DFT results

r²SCAN+U predicts that triclinic O8SrTi4 in #2 has a root-mean-square displacement of strontium atoms along a at 298 K of 0.115 Å, a u_rms(Sr) along b at 298 K of 0.109 Å, an rms vibrational amplitude of strontium in the c direction at 298 K of 0.088 Å, a root-mean-square displacement of titanium atoms along a at 298 K of 0.062 Å, a u_rms(Ti) along b at 298 K of 0.064 Å and an rms vibrational amplitude of titanium in the c direction at 298 K of 0.091 Å. r²SCAN predicts that tetragonal AuLa2Pd2 in #127 has an atomic volume of 24 Å3/atom. r²SCAN+rVV10 predicts that Ba5WN5 in C2/m has a bulk-to-shear modulus ratio of 2.06, a longitudinal acoustic velocity of 3.22 km/s, a transverse sound velocity of 1.75 km/s, a mean acoustic wave velocity of 1.95 km/s, a Debye temperature of 197 K and a minimum phonon thermal conductivity of 0.43 W m-1 K-1. TASK gives tetragonal In2PSb in #122 a m_h* (harmonic average over directions) of 0.128 mₑ. r²SCAN predicts that Mo2Rh5Pt in Amm2 has an average Bader charge of Mo of 1.07 e, an average Bader charge of Rh of -0.29 e and an average Bader charge of Pt of -0.68 e. r²SCAN predicts that hexagonal Ga3IrSn2Y3 in #189 has an average interband ε₂ between 800 and 2500 nm of 12. r²SCAN predicts that orthorhombic Mo5Rh6W in #65 has a V_zz at the W nucleus of 3.66 ×10²¹ V/m² and a η_Q(W) of 0.22. r²SCAN+rVV10 predicts that Fm-3m AgCl(100) on Fd-3m Si(110), fit 4 has a separation work of 1.30 J m⁻², a shortest film–substrate distance of 2.17 Å and a potential step due to the interface dipole of -0.289 eV. r²SCAN predicts that orthorhombic B6Dy2Ru in #55 has a ρλ along the worst axis of 112 ×10⁻¹⁶ Ω m². r²SCAN+rVV10 predicts that monoclinic CeRb2SnTe4 in #10 has a μ_0M of 0.039 T. r²SCAN gives InNZr2 MAX phase a lightness in the CIE L*a*b* color space of 79, a CIE a* of -3, a yellowness (b*) of 2 and a chroma in the CIE L*a*b* colour space of 3. r²SCAN+rVV10 predicts that orthorhombic Ba2Bi2Hg in #36 has a reflectivity (450 nm) of 45 %, a reflectivity (550 nm) of 47 %, a reflectivity (633 nm) of 46 % and a reflectivity (650 nm) of 45 %. r²SCAN+rVV10 predicts that triclinic P15Sr(001) surface in #2 (P-terminated, with 2 P beneath) has a γ_surf of 0.2 J m⁻². r²SCAN with HSE06 band edges gives Be on Si's site in BeSiAsP in Cc (remark: further charges may be stable) an unpaired-spin count for q = 0 of 0.00, an unpaired-spin count for q = -1 of 1 and an unpaired-spin count for q = -2 of 0.00. HSE06 gives a Mg_Ti center in anatase O2Ti in #141 (remark: the host may rearrange around Mg_Ti(+1)) a net magnetic moment of the defect with charge +1 of 1 μ_B. PET-OMAD-S (machine-learned potential) predicts that MgGa2GeN4 in Pmm2 has an atomic volume of 12 Å3/atom. r²SCAN predicts that tetragonal Mn3NiPd12 in #123 has an atomic volume of 15 Å3/atom. r²SCAN predicts that Y4Ge5Si2 in P2/m has a B_0 of 83 GPa. r²SCAN predicts that orthorhombic Ca2PdRuSn4 in #38 has a first-neighbor distance r(Ru–Sn) of 2.74 Å, a first-neighbor distance r(Pd–Sn) of 2.76 Å, a first-neighbor distance r(Ca–Ru) of 3.03 Å and a first-neighbor distance r(Ca–Pd) of 3.05 Å. GGA-PBEsol predicts that monoclinic CsNa2S3SbSe in #8 has an atomic volume of 30 Å3/atom. HSE06 gives tetragonal BiHTi in #129 a theoretical E_g of 0.0 eV. r²SCAN gives NbCo2Pt in P4/mmm a shear modulus of 140 GPa, an elastic modulus (E) of 352 GPa, a Poisson's ratio ν of 0.26, a density ρ of 12.8 g/cm3, a bulk modulus B of 244 GPa and an A^U of 0.32. r²SCAN gives tetragonal MoO4Ra in #88 an energy separation ΔE to the next valence band of 0.00 eV. r²SCAN gives tetragonal Hf3Pd4Sb4 in #121 a formation energy relative to the convex hull of 0.0 meV atom⁻¹, a cohesive energy E_c of 4.90 eV/atom, a density ρ of 9.66 g/cm3 and a spin-orbit-corrected formation energy per atom of -0.750 eV/atom. r²SCAN+rVV10 gives Sr5PbS6 in C2/m a V_zz at the Pb nucleus of 0.35 ×10²¹ V/m² and a η_Q(Pb) of 0.01. r²SCAN + SOC gives orthorhombic Au2GeSe4Sr in #23 (remark: The undoped crystal's own electrons and holes change the coefficient by 10 μV/K or more up to 10¹⁸ per cm³ at 900 K, and the second set's often at heavier doping and lower temperature too. Those values hang on the gap, and on giving electrons and holes the same relaxation time. r2SCAN usually makes a gap too narrow. HSE06 gives these bands a gap of 1.11 eV) a σ/τ at zero doping and T = 600 K of 0.0038 ×10¹⁸ per Ω m s and a σ/τ at zero doping and T = 900 K of 0.070 ×10¹⁸ per Ω m s. r²SCAN predicts that rhombohedral BaSn3Zn3 in #166 has an unscreened Drude plasma frequency ħω_p of 2.28 eV, a lowest bare plasma energy over all polarisations of 1.43 eV, a lowest plasmon energy of 11.53 eV, a fraction of incident sunlight absorbed by an opaque specimen of 42 %, a visible transmittance T_vis at a film thickness of 10 nm of 22 % and a hyperbolic bandwidth of 0.00 eV. r²SCAN+rVV10 gives monoclinic S4SnW in #8 an E_f of -0.4 eV/atom. r²SCAN predicts that Mg5Pd2 in Ibam has an ε_2^inter(0.5 eV) of 112, an ε_2^inter(0.75 eV) of 64, an ε_2^inter(1 eV) of 34, an ε_2^inter(1.25 eV) of 18, an ε_2^inter(1.5 eV) of 11 and an ε_2^inter(2 eV) of 6.4. r²SCAN predicts that hexagonal IrRu3Y2 in #194 has a real permittivity ε′ at 633 nm of -5.4 and a dielectric loss factor ε″ at 633 nm wavelength of 35. r²SCAN gives tetragonal HfRuZnZr in #139 (lattice fixed to that of HfNbRuZn) a mean nearest-neighbour distance of 2.771 Å and an average of the 14 shortest interatomic distances from the Zr site of 2.971 Å. r²SCAN predicts that orthorhombic AuOTi3 in #63 (remark: metallic, and in good metals electrons carry most of the heat) has a bulk-to-shear modulus ratio of 2.21, a longitudinal acoustic velocity of 5.80 km/s, a transverse sound velocity of 3.08 km/s, a mean acoustic wave velocity of 3.44 km/s, a Debye temperature of 425 K and a minimum phonon thermal conductivity of 1.1 W m-1 K-1.